{"formula": "CuAu-ordered AlGaAs2", "sg": "P-4m2", "xc": "GFN1-xTB (tight binding)", "mixing enthalpy with respect to F-43m GaAs and F-43m AlAs [meV per atom]": -30.20}